Computed values

Crystal, Symmetry, Method, Reflectance difference between polarizations at 633 nm [points], ⟨ε2^inter⟩ (λ = 800–2500 nm), "Volume-normalized absorption cross-section of a small spherical particle in water, averaged over λ = 700–1350 nm [μm² per μm³]", "Volume-normalized absorption cross-section of a small spherical particle in water, averaged over λ = 400–700 nm [μm² per μm³]"
CaN2Ta, Fd-3m, r²SCAN, 0, 16.1, 11.5, 25.8
K12O6Ta, R-3, r²SCAN, 5, 6.3, 37.5, 13.4
Na4NbO4, P2/c, r²SCAN, 10, 1.8, 27.0, 3.4